Computed values

UN (Fm-3m) by DFT-PBEsol -> total magnetic moment 1.09 μB per formula unit